Hf2ZrSiC4 in P3m1, P3m1 order with 40% unlike pairs
functional: RPA@r²SCAN
energy per atom referenced to the P3m1-ordered phase with 20% unlike pairs: 0.188 meV/atom